Mg2Cd2S3Se (space group Cmm2) / PBEsol / cell volume V 391.2 Å³ / number of formula units Z 2
tetragonal AgAu2TaSe4 (space group P-42m) / r²SCAN+rVV10 / volume of the conventional unit cell 222.4 Å³ / number of atoms in the cell 8 / volume per atom 27.80 Å³
rhombohedral SnGeBi2Se5 (space group R3m) / LDA / unit-cell volume (hexagonal axes) 707.0 Å³ / number of formula units Z 3 / volume per atom 26.19 Å³
monoclinic MgGeO3 (space group P2_1/m) / PET-OMat-S+D3(BJ) (machine-learned potential) / volume of the unit cell (Z = 2) 121.3 Å³
rhombohedral Ga7P2As5 (space group R3m) / r2SCAN / volume of the unit cell (hexagonal axes) 924.4 Å³ / number of atoms in the cell 42
monoclinic NbMo3Pd8 (space group C2/m) / r2SCAN / unit cell volume (24 atoms) 359.8 Å³
Na8InAg3Pb4 (space group P-6m2) / PET-MAD-S 1.6 (machine-learned potential) / cell volume 446.6 Å³ / number of formula units Z 1
hexagonal ordered ZnS0.5Se0.5 (space group P-6m2) / revPBE / cell volume (4 atoms) 73.71 Å³